Simulation summary

Task: estimate the r2SCAN+SOC result for HfZrB4 [No. 47].
Answer: unit-cell volume (6 atoms) 60.45 Å³

Q: What does r2SCAN+U give for CuTi11O24 [C222]?
A: The unit-cell volume is 821.5 Å³ and the number of formula units Z is 2.

Task: estimate the PBE+D3 result for Al2AsSb [No. 156].
Answer: unit-cell volume (4 atoms) 105.0 Å³

Task: estimate the PBE result for CsCuCl2 [No. 187].
Answer: unit-cell volume (Z = 1) 189.8 Å³

Q: What does PBEsol give for Sn5C2Ge3 [No. 119]?
A: The unit-cell volume is 456.8 Å³ and the number of formula units Z is 2.

Task: estimate the r2SCAN result for LiZrRuGe [F-43m].
Answer: unit-cell volume (16 atoms) 242.1 Å³

Q: What does r2SCAN give for Sn2Pb2CGe3 [Pmm2]?
A: The unit-cell volume (8 atoms) is 213.6 Å³.

Task: estimate the r2SCAN result for PtAg5 [No. 187].
Answer: unit-cell volume (Z = 1) 100.8 Å³

Q: What does HSE06+D3 give for GaCl2I [No. 12]?
A: The unit-cell volume (16 atoms) is 594.0 Å³.

Q: What does r2SCAN give for TiIr2O6 [P21/c]?
A: The unit-cell volume is 755.3 Å³ and the number of formula units Z is 8.

Q: What does r2SCAN give for alpha-CuAlCl4?
A: The unit-cell volume is 292.7 Å³ and the number of atoms in the cell is 12.

Q: What does PET-OMat-S (machine-learned potential) give for TaNbCo4 [No. 187]?
A: The unit-cell volume (12 atoms) is 151.8 Å³.

Task: estimate the GFN1-xTB (tight binding) result for alpha-Ge.
Answer: unit-cell volume 195.1 Å³ and number of atoms in the cell 8

Task: estimate the r2SCAN+rVV10 result for Ga2Se2S [No. 44].
Answer: unit-cell volume (10 atoms) 236.8 Å³ and volume per atom 23.68 Å³

Q: What does r2SCAN give for WO3 [No. 14]?
A: The unit-cell volume (16 atoms) is 212.5 Å³.

Q: What does PBEsol give for ZrFe2Si2 [No. 139]?
A: The unit-cell volume is 134.0 Å³ and the number of atoms in the cell is 10.